Simulation summary

monoclinic B9O13Cl in C2; r2SCAN+rVV10; volume of the unit cell (Z = 4): 921.8 Å³
tetragonal Y2Sc2Ge2N in I4/mmm; DFT-r2SCAN; cell volume V (Z = 2): 279.5 Å³; volume per atom: 19.97 Å³
tetragonal HfTiZrNi4Sb4 in I-4; r2SCAN+rVV10; unit cell volume: 422.7 Å³; number of atoms in the cell: 22
KLaTe2 in R3m; DFT-r2SCAN; volume of the unit cell (hexagonal axes): 477.6 Å³; number of atoms in the cell: 12